Computed values

| Compound | Symmetry | System | Theory | Mean interatomic distance between antimony and its 4 nearest neighbouring atoms [Å] |
|---|---|---|---|---|
| ordered In0.5Al0.5Sb0.25As0.25P0.5 | Pmm2, #25 | 3 + 3 superlattice | GGA-PBEsol | 2.682 |